- La2Cu5Ga [Cmcm, orthorhombic]: DFT (r2SCAN) average partial charge on lanthanum by Bader partitioning 1.44 e, average partial charge on copper by Bader partitioning -0.43 e, average partial charge on gallium by Bader partitioning -0.75 e